Simulation summary

formula & space group & functional & remark & mixing enthalpy with respect to P3m1 Al$_{2}$AsSb and P3m1 Al$_{2}$PSb [meV atom⁻¹] \\
\hline
Al$_{6}$AsP$_{2}$Sb$_{3}$ & P31m & HSEsol & doubtful: it includes the strain energy of another functional's geometry & -1.070 \\